## Br1 Ca2 P1 (I4_1/amd, #141), ion: Ca, by: vacancy
the learned potential PET-MAD (on structures that it relaxed and DFT didn't) results
calcium vacancy migration energy Em (machine-learning interatomic potential): 0.77 eV
Ca vacancy migration barrier for 3D diffusion (machine-learning potential): 1.65 eV